Simulation summary

Cd₂SSe [P4̄m2] by DFT (LDA) => unit cell volume (4 atoms) 101.4 Å³, volume per atom 25.34 Å³
PdTe₄ [P2/m] by r2SCAN+rVV10 => cell volume V (30 atoms) 834.0 Å³
LiAgB₂S₄ [I4̄] by DFT (r2SCAN) => volume of the conventional unit cell (16 atoms) 247.7 Å³, volume per atom 15.48 Å³
GaP [R3̄m] by DFT (PBEsol) => volume of the conventional unit cell (hexagonal axes) 241.9 Å³, number of formula units Z 6
MgSb [Pbca] by r2SCAN+rVV10 => unit cell volume 451.8 Å³, number of atoms in the cell 16, volume per atom 28.24 Å³
InGa₂Al₃Sb₆ [P3m1] by DFT (LDA) => cell volume V (Z = 1) 353.2 Å³
In₃Ga₃NSb₅ [Pmm2] by DFT (r2SCAN) => unit cell volume (12 atoms) 292.5 Å³
HoSI [Pmmn] by optPBE-vdW => unit cell volume 209.7 Å³, number of atoms in the cell 6